Computed values

According to DFT (r2SCAN), the ruthenium niobium silicide Ru2NbSi in #123 has a L* of 77, a CIELAB red-green coordinate a* of 1, a b* value of 2 and a chroma (C*_ab) of 2.
At the r²SCAN+rVV10 with HSE06 band edges level, Al substituting for Zn in magnesium cadmium zinc selenide Mg2CdZnSe4 in #121 (growth conditions most conducive to defect formation) shows a formation energy at the VBM for charge state +1 of -1.83 eV and a formation energy at the VBM for charge state 0 of 0.84 eV.
According to HSE06 + SOC, holes in potassium tetrafluoroargentate (KAgF4) in #140 has a S at carrier concentration 1e+18 cm⁻³ and T = 300 K of 706 uV/K, a S at carrier concentration 1e+19 cm⁻³ and T = 300 K of 508 uV/K, a S at carrier concentration 1e+20 cm⁻³ and T = 300 K of 314 uV/K and a S at carrier concentration 1e+21 cm⁻³ and T = 300 K of 156 uV/K.
According to hybrid DFT (HSE06), the samarium bismuth sulfide SmBi3S6 in #11 (remark: 4f levels left out) has a computed band gap of 1.9 eV.
At the r²SCAN with HSE06 band edges level, Co on Lu's site in LuBi3O6 in R-3 (site 3a at 0 0 0) (remark: further charges may be stable; Its formation energy is below zero at every Fermi level, so either the crystal takes up this defect in bulk, or a competing phase that would limit it isn't listed) shows a charge-state transition level (-/2-) referenced to the VBM of 3.15 eV and a charge-state transition level (-/2-) under the CBM of 0.30 eV.
At the DFT (r2SCAN) level, the (100) facet of Mg4RhPd intermetallic in #123 (outermost layer a half layer of Mg2Rh, subsurface Mg2Pd) shows a work function of 3.6 eV.
At the r²SCAN+rVV10 level, the radium magnesium arsenide Ra3Mg2As4 in #12 shows a 450 nm reflectance of 36 %, a 550 nm reflectance of 34 %, a 633 nm reflectance of 31 % and a 650 nm reflectance of 31 %.
According to HSE06 + SOC, holes in YSc3S6 in P21/m has a (S²σ/τ)_max at room temperature of 4.7 ×10¹⁰ W/(m K² s), a (S²σ/τ)_max at T = 600 K of 10 ×10¹⁰ W/(m K² s) and a (S²σ/τ)_max at T = 900 K of 15 ×10¹⁰ W/(m K² s).
At the r²SCAN+U level, the iron ruthenium oxide FeRu3O6 in #65 (remark: metallic, and in good metals electrons carry most of the heat) shows a K/μ of 3.08, a longitudinal acoustic velocity of 6.60 km/s, a transverse sound velocity of 3.14 km/s, an average sound velocity of 3.53 km/s, a Debye temperature of 472 K and a κ_ph,min of 1.4 W m-1 K-1.
At the r²SCAN+rVV10 level, AlAs(100) (F-43m) grown on ZnIn2Te4(100) (I-4) shows an interface separation energy of 1.40 J/m^2, a minimum atom–atom distance between film and substrate of 2.40 Å and an interface dipole potential of 0.65 eV.
At the DFT (PBEsol) level, Pd2AlSn3 intermetallic in #224 (remark: doubtful) shows a density of states N(E) averaged over approximately E_F ± 0.4 eV of 0.388 states/eV per atom and a mixing enthalpy with respect to Fm-3m PdAl2 and Fm-3m PdSn2 of 27.99 meV/atom.
According to DFT (r2SCAN), the (10-10) surface of GaTi3N2 in P63/mmc has a work function of 3.6 eV.